Crystal; Space group; Method; Result
YCo3P2; P6/mmm; r²SCAN; unit cell volume (Z = 1) 78.60 Å³
EuLu2O4; Pnma, no. 62; r²SCAN; "unit cell volume (Z = 4) 385.0 Å³; volume per atom 13.75 Å³"
CaMg2Sb2; P-3m1, no. 164; LDA; "unit cell volume 133.5 Å³; number of atoms in the cell 5; volume per atom 26.70 Å³"
Al3Pt2Y; P6/mmm, no. 191; HSE; "unit cell volume 104.5 Å³; number of atoms in the cell 6"
Ir3Y7; P63mc, no. 186; r²SCAN; "unit cell volume 521.8 Å³; number of atoms in the cell 20; volume per atom 26.09 Å³"
PtY2Zn; P4/mmm, no. 123; SevenNet-l3i5 (machine-learned potential); "unit cell volume 89.58 Å³; number of formula units Z 1"
MAX-phase GaNTi2; -; GGA-PBEsol; "unit cell volume 101.2 Å³; number of formula units Z 2"
YZrTaO6; C2/c; r²SCAN; unit cell volume (36 atoms) 455.8 Å³
AlGaNP; Pmm2, no. 25; SCAN; "unit cell volume 60.24 Å³; number of atoms in the cell 4"
ZrTi3O8; I-42m; r²SCAN; "unit cell volume 246.3 Å³; number of formula units Z 2"
Br3ClK2Pd; Amm2, no. 38; MACE-MPA-0 (machine-learned potential); unit cell volume (Z = 2) 499.3 Å³
CaIr2Ti2; I4/mmm, no. 139; r²SCAN; "unit cell volume 193.8 Å³; number of atoms in the cell 10"